According to PET-OMat-S (machine-learned potential), HfNiAg in No. 107 has a frequency of the lowest Γ-point optical mode (negative values denote imaginary frequencies) of 133.3 1/cm.

According to r2SCAN, LaRu2Si2B in No. 123 has a theoretical density of 7.228 g/cc, a ⟨d_NN⟩ of 2.322 Å, a lattice parameter a of 4.145 Å, a c lattice constant of 5.457 Å and a Si-site bond length averaged over the 6 nearest neighbours of 2.608 Å.